compound; space group; case; theory; result
Bi2Ti4O11; C2/m; Ru on Ti's site; the study of a defect (r2SCAN, against HSE06's band edges); defect formation energy at mid-gap under the most favorable growth conditions 0.49 eV
Ag₄Hg₄V₃O₁₂(AsO₄); C2, monoclinic; antisite mercury on the silver sublattice (Hg_Ag); the study of a defect (r2SCAN, against HSE06's band edges); defect formation energy at mid-gap under the most favorable growth conditions 0.43 eV
SnTaO₃; C2, monoclinic; interstitial copper atom (Cuᵢ); the study of a defect (r2SCAN, against HSE06's band edges); "defect formation energy at mid-gap under the most favorable growth conditions -0.81 eV; energy to form the interstitial from its elemental reservoir at a mid-gap Fermi level -0.81 eV"
CdBeTe₂; P4₁2₁2, tetragonal; tellurium-site antimony (SbTe); the study of a defect (r2SCAN+rVV10, against HSE06's band edges, with one trapped carrier's self-interaction removed); defect formation energy at mid-gap under the most favorable growth conditions 0.37 eV